DFT results

HSE06 gives Li6Al3TaF20 in Cmm2 a theoretical minimum direct energy gap of 4.02 eV.

HSE06 predicts that Cd2AgBaF8 in P-1 has a theoretical minimum direct energy gap of 3.10 eV.

HSE06 predicts that PaKRb2F8 in I-4m2 has a theoretical minimum direct energy gap of 6.78 eV, a theoretical band-gap energy (incl. SOC) of 6.60 eV and a theoretical minimum direct band gap with spin-orbit coupling of 6.61 eV.

HSE06 gives Ga4BaO7 in Pmn2_1 a theoretical minimum direct energy gap of 4.58 eV and a theoretical band-gap energy (incl. SOC) of 4.58 eV.